First-principles data

Within r2SCAN meta-GGA, Y2RuSn2 (space group C2/m) is found to have a (ρλ)_max (worst transport axis) of 61.6 ×10⁻¹⁶ Ω m². Within r2SCAN+rVV10, Ca2IrB (space group R3m) is found to have a (ρλ)_max (worst transport axis) of 35.9 ×10⁻¹⁶ Ω m². Within r2SCAN meta-GGA, BaAgIn2Pb (space group I4mm) is found to have a (ρλ)_max (worst transport axis) of 85.0 ×10⁻¹⁶ Ω m². Within r2SCAN meta-GGA, Ni5CuZn3 (space group P-62m) is found to have a (ρλ)_max (worst transport axis) of 10.3 ×10⁻¹⁶ Ω m² and a transport spin polarization Pt of 24 %.